Calculated properties

1. CaZn3O4 [Cm], Al on Zn's site, site 2a at 0.5 0 0.49, in the growth that favours it most: r2SCAN with HSE06 band edges formation energy with Fermi level in mid gap -1.21 eV
2. NbS$_{3}$ [P2$_{1}$/c, #14], point defect $\mathrm{P_{S}}$, site 4e at 0.13 0.07 0.92, in the growth that favours it most: r2SCAN+rVV10 with HSE06 band edges formation energy with Fermi level in mid gap 1.18 eV
3. Cd$_{3}$MgTe$_{4}$ [Amm2, #38], point defect $\mathrm{Cd_{Te}}$, site 4d at 0 0.25 0.88, in the growth that favours it most: r2SCAN+rVV10 with HSE06 band edges (remark: further charges may be stable) formation energy with Fermi level in mid gap 2.35 eV
4. CuBSeS [Cc, #9], point defect $\mathrm{F_{Se}}$, in the growth that favours it most: r2SCAN with HSE06 band edges formation energy with Fermi level in mid gap 2.19 eV
5. W$_{2}$Sr$_{3}$O$_{9}$ [C2/c, #15], point defect $\mathrm{Tb_{Sr}}$, site 4e at 0 0.24 0.25, in the growth that favours it most: r2SCAN with HSE06 band edges (remark: further charges may be stable) formation energy with Fermi level in mid gap -0.46 eV
6. monoclinic PdSeO₃ [P2₁/m], erbium substituting for palladium, in equilibrium with the host's decomposition products: r2SCAN+rVV10 with HSE06 band edges (remark: further charges may be stable) formation energy with Fermi level in mid gap 2.67 eV
7. LaZnSbO [P4/nmm], O on Sb's site, in the growth that favours it most: r2SCAN with HSE06 band edges formation energy with Fermi level in mid gap 1.38 eV
8. Ga$_{2}$GeTe [I$\bar{4}$2d, #122], point defect $\mathrm{v_{Ge}}$, in the growth that favours it most: r2SCAN+rVV10 with HSE06 band edges formation energy with Fermi level in mid gap 2.02 eV
9. scheelite-type ZnSrF$_{4}$, point defect $\mathrm{O_{F}}$, in the growth that favours it most: r2SCAN with HSE06 band edges formation energy with Fermi level in mid gap 1.70 eV
10. Ga2TeS2 [Cc], N on S's site, site 4a at 0.03 0.41 0.11, in the growth that favours it most: r2SCAN+rVV10 with HSE06 band edges (remark: further charges may be stable) formation energy with Fermi level in mid gap 1.71 eV
11. MgBa$_{2}$As$_{2}$ [Cmc2$_{1}$, #36], point defect $\mathrm{Mg_{Ba}}$, site 4a at 0 0.04 0, in the growth that favours it most: r2SCAN+rVV10 with HSE06 band edges formation energy with Fermi level in mid gap 0.93 eV
12. AlGaSrS$_{4}$ [P4/nbm, #125], point defect $\mathrm{Mg_{Al}}$, in the growth that favours it most: r2SCAN with HSE06 band edges (remark: further charges may be stable) formation energy with Fermi level in mid gap 0.76 eV
13. GaAgSiS$_{4}$ [I$\bar{4}$, #82], point defect $\mathrm{Ni_{Ga}}$, in the growth that favours it most: r2SCAN with HSE06 band edges (remark: further charges may be stable) formation energy with Fermi level in mid gap 0.38 eV
14. paracostibite CoSbS, point defect $\mathrm{Se_{S}}$, in the growth that favours it most: r2SCAN with HSE06 band edges formation energy with Fermi level in mid gap 0.15 eV
15. quartz (SiO$_{2}$) [P3$_{2}$21, #154], point defect $\mathrm{Cd_{Si}}$, in the growth that favours it most: r2SCAN with HSE06 band edges (remark: further charges may be stable) formation energy with Fermi level in mid gap 3.76 eV
16. Tl$_{3}$BS$_{3}$ [P2$_{1}$/m, #11], point defect $\mathrm{v_{B}}$, in the growth that favours it most: r2SCAN with HSE06 band edges formation energy with Fermi level in mid gap 0.51 eV
17. AlScN$_{2}$ [Pmc2$_{1}$, #26], point defect $\mathrm{N_{i}}$, in the growth that favours it most: r2SCAN with HSE06 band edges formation energy with Fermi level in mid gap 2.52 eV
18. P2S7 [P21/c], As on S's site, site 4e at 0.4 0.74 0.66, in the growth that favours it most: r2SCAN+rVV10 with HSE06 band edges formation energy with Fermi level in mid gap 1.55 eV
19. Sb$_{2}$Se$_{3}$ [C2/m, #12], point defect $\mathrm{Br_{Se}}$, site 4i at 0.47 0 0.71, in the growth that favours it most: r2SCAN+rVV10 with HSE06 band edges formation energy with Fermi level in mid gap 0.29 eV
20. Ruddlesden–Popper Ti$_{2}$Sr$_{3}$O$_{7}$, point defect $\mathrm{O_{i}}$, in the growth that favours it most: r2SCAN with HSE06 band edges formation energy with Fermi level in mid gap 1.83 eV
21. AlGaP$_{2}$ [R3m, #160], point defect $\mathrm{v_{Ga}}$, in the growth that favours it most: r2SCAN with HSE06 band edges (remark: further charges may be stable) formation energy with Fermi level in mid gap 3.43 eV
22. MgBeSn2As4 [I-4], As vacancy, in the growth that favours it most: r2SCAN+rVV10 with HSE06 band edges formation energy with Fermi level in mid gap 1.47 eV
23. Bi$_{4}$Cu$_{3}$La$_{3}$ [I$\bar{4}$3d, #220], point defect $\mathrm{Cu_{i}}$, in the growth that favours it most: r2SCAN+rVV10 with HSE06 band edges formation energy with Fermi level in mid gap 1.39 eV
24. orthorhombic GaAgS$_{2}$, point defect $\mathrm{v_{S}}$, site 4a at 0.1 0.14 0.61, in the growth that favours it most: r2SCAN with HSE06 band edges formation energy with Fermi level in mid gap 1.75 eV
25. half-Heusler PtScSb [F$\bar{4}$3m, #216], point defect $\mathrm{Ge_{Sb}}$, in the growth that favours it most: r2SCAN with HSE06 band edges formation energy with Fermi level in mid gap -0.38 eV
26. MoSrO$_{4}$ [P2$_{1}$/c, #14], point defect $\mathrm{Ho_{Sr}}$, in the growth that favours it most: r2SCAN with HSE06 band edges formation energy with Fermi level in mid gap -0.20 eV
27. TiCa$_{2}$O$_{4}$ [Pnma, #62], point defect $\mathrm{Li_{Ca}}$, site 4a at 0 0 0, in the growth that favours it most: r2SCAN with HSE06 band edges (remark: further charges may be stable) formation energy with Fermi level in mid gap 0.64 eV
28. Al$_{2}$Ge$_{2}$O$_{7}$ [C2/c, #15], point defect $\mathrm{Si_{Al}}$, in the growth that favours it most: r2SCAN with HSE06 band edges formation energy with Fermi level in mid gap 0.48 eV
29. Al$_{2}$BiS$_{4}$ [P4/nnc, #126], point defect $\mathrm{Se_{S}}$, in the growth that favours it most: r2SCAN with HSE06 band edges (remark: further charges may be stable) formation energy with Fermi level in mid gap 0.02 eV
30. sphene (TiCaSiO$_{5}$) [C2/c, #15], point defect $\mathrm{N_{O}}$, site 8f at 0.1 0.21 0.62, in the growth that favours it most: r2SCAN with HSE06 band edges (remark: further charges may be stable) formation energy with Fermi level in mid gap 2.27 eV
31. AgZn2AlSe4 [I-42m], Al on Zn's site, in the growth that favours it most: r2SCAN with HSE06 band edges formation energy with Fermi level in mid gap 0.26 eV
32. GaAg$_{2}$BSe$_{4}$ [I$\bar{4}$, #82], point defect $\mathrm{v_{Ag}}$, site 2c at 0 0.5 0.25, in the growth that favours it most: r2SCAN with HSE06 band edges formation energy with Fermi level in mid gap -0.15 eV